First-principles data

We ran r²SCAN+U on monoclinic CdInVF6 (space group No. 5) and found that its magnetic moment is 2.00 μB/formula unit.
When La3Ge2Si2 (space group Immm) is calculated with r²SCAN, the total magnetic moment per formula unit is 0.00 μB.
We ran MS-B86bl on L12 CrPt3 (space group Pm-3m) and found that its net moment is 2.78 μB/formula unit.
When orthorhombic Sr3P4 (space group No. 43) is calculated with r²SCAN+rVV10, the total magnetic moment is 0.00 μB/formula unit.
When oxyvanite (V3O5) is calculated with r²SCAN, the total magnetization per formula unit is 5.00 μB.
We ran PBEsol on hexagonal Yb2ReOs3 (space group No. 194) and found that its M_tot is 0.00 μB per formula unit.
When rhombohedral LaZnFeO4 (space group No. 160) is calculated with r²SCAN (remark: another spin order may be lower), the magnetic moment per formula unit is 4.97 μB.
We ran r²SCAN on SrMnPF (space group P4/nmm) and found that its total magnetic moment per formula unit is 0.00 μB.
We ran r²SCAN on Ti2WCrOs4 (space group I4/mmm) and found that its magnetic moment is 3.25 μB/formula unit.
When Ni3Mo2O8(TeO3) (space group C2/m) is calculated with r²SCAN+U, the total magnetic moment is 0.00 μB/formula unit.
We ran r²SCAN on orthorhombic GdPd2Si (space group No. 62) and found that its magnetic moment is 7.23 μB per formula unit.
When cubic PuNi4Cd (space group No. 216) is calculated with r²SCAN, the magnetic moment per formula unit is 0.42 μB.
When hexagonal MnAl3 (space group No. 187) is calculated with r²SCAN, the net magnetic moment is 0.4 μB/formula unit.
We ran LAK on tetragonal Hf4WCr (space group No. 123) (remark: another spin order may be lower) and found that its total magnetic moment per formula unit is 1.52 μB.
We ran r²SCAN on triclinic Cu2Ni3SnS6 (space group No. 1) and found that its magnetic moment per formula unit is 0.00 μB.
When tetragonal Ba3BN3 (space group No. 123) is calculated with r²SCAN, the net moment per formula unit is 0.00 μB.
When triclinic Mn2Fe3Cr(PO4)6 (space group No. 1) is calculated with HSE06, the magnetic moment is 2.00 μB per formula unit.
We ran r²SCAN on rhombohedral ZrTa2SnC2 (space group No. 166) and found that its net moment is 0.00 μB/formula unit.
We ran TM on tetragonal LaCoSi (space group No. 129) and found that its total spin moment is 0.33 μB/formula unit.
When tetragonal KAuH3 (space group No. 139) is calculated with r²SCAN+rVV10, the net moment is 0.00 μB/formula unit.
We ran r²SCAN on orthorhombic Ba3SrGa2 (space group No. 26) and found that its magnetic moment per formula unit is 0.00 μB.
We ran r²SCAN on orthorhombic Pb2TiO6 (space group No. 60) and found that its magnetic moment is 0.00 μB per formula unit.
When BaSb2O4 (space group P21) is calculated with r²SCAN, the total magnetic moment per formula unit is 0.00 μB.
When tetragonal Rb2In3 (space group No. 139) is calculated with r²SCAN+rVV10, the M_tot is 0.00 μB per formula unit.